Calculated properties

Formula & Space group & Method & Result \\
\hline
BaSnO3 & R-3 & rigid-ion Morse (force field) & volume of the conventional unit cell (hexagonal axes) 486.0 Å³; number of atoms in the cell 30; volume per atom 16.20 Å³ \\
monoclinic InSe & C2/m, #12 & vdW-DF3-opt2 & cell volume V 697.4 Å³; number of formula units Z 12 \\
triclinic CrMnO$_3$ & P-1, #2 & r²SCAN+U & volume of the unit cell (10 atoms) 100.2 Å³ \\
YSc3Al3N7 & I4mm & GGA-PBE & volume of the conventional unit cell (Z = 2) 306.5 Å³; volume per atom 10.95 Å³ \\
NbCo2 & Fd-3m & LDA & conventional cell volume (24 atoms) 285.9 Å³ \\
monoclinic TiZrHf$_2$O$_8$ & P2, #3 & GGA-PBEsol & cell volume V 160.0 Å³; number of atoms in the cell 12 \\
orthorhombic NbVTa$_2$O$_{10}$ & Amm2, #38 & MACE-MPA-0 (machine-learned potential) & unit cell volume 475.3 Å³; number of atoms in the cell 28 \\
fluorite-type MgF2 & Fm-3m & WC & unit-cell volume (12 atoms) 122.3 Å³ \\